When InGaAl4P2Bi4 in Cm is calculated with PBEsol, the bulk modulus B0 is 51 GPa.
We ran r²SCAN+rVV10 on In2Ge3Sb2 in Imm2 and found that its cell volume per atom is 29.3 Å3/atom.
We ran r2SCAN on Sb4Se3S3 in Pmc21 and found that its index of refraction for a-polarized light is 4.070, its refractive index nb (E ∥ b) is 3.865 and its index of refraction for c-polarized light is 3.007.
We ran HSE12 on Cs2NaLi2Br5 in P1 (-1.5% uniaxial strain along [100]) and found that its computed band gap is 5.83 eV.
When HfMgN2 in I41/amd is calculated with HSE06 + spin-orbit coupling, the Seebeck coefficient Sa of the undoped material at 900 K is -568 μV K⁻¹ and the intrinsic c-axis thermopower at 900 K is 366 μV K⁻¹.
We ran r2SCAN on CuYBaS3 (1 0 0) in Cmcm (terminated by CuYBaS3 over CuYBaS3, from the bulk band edges) and found that its CBM depth below vacuum is 2.71 eV.
We ran r²SCAN+U on rutile nickel(II) fluoride in P42/mnm (at T = 600 K) and found that its κ_lat is 8.1 W/(m·K), its monoisotopic lattice thermal conductivity is 8.2 W/(m·K), its lattice thermal conductivity κL for 100 nm grains is 6.7 W/(m·K), its lattice thermal diffusivity αL is 2.3 mm²/s, its CV is 3.55 MJ/(m³ K) and its Cv-weighted anharmonic phonon linewidth as % of frequency is 3.2.
When Sn2ZnCdSb4 in I-4 (at T = 600 K) is calculated with r²SCAN+rVV10, the size of cubic forces relative to harmonic forces in per cent for classical thermal motion is 27, the four-phonon share of heat-carrying phonon scattering in per cent is 30 and the percentage of lattice thermal conductivity from wave-like tunnelling is 4.
When HgMgI2 in P63/mmc is calculated with PET-OMAD-S (machine-learned potential), the cell volume per atom is 39.9 Å3/atom.
We ran r2SCAN on InPd8Ba3 in R3m and found that its Pd–Pd nearest-neighbor distance is 2.73 Å, its shortest Pd–In distance is 3.15 Å and its shortest Ba–Pd distance is 3.17 Å.
We ran r2SCAN on Cu12Y in I4/mmm and found that its 11 component of the elastic stiffness tensor in Voigt notation is 240 GPa, its 12 component of the elastic stiffness tensor in Voigt notation is 77.0 GPa, its 13 component of the elastic stiffness tensor in Voigt notation is 99.2 GPa, its 33 component of the elastic stiffness tensor in Voigt notation is 220 GPa, its 44 component of the elastic stiffness tensor in Voigt notation is 42.6 GPa and its 66 component of the elastic stiffness tensor in Voigt notation is 34.2 GPa.
When Nb substituting for W in WScRa2O6 in Fm-3m (on 1 of 4 sublattice sites) is calculated with r2SCAN (remark: doubtful), the ΔE_sub is -2.68 eV.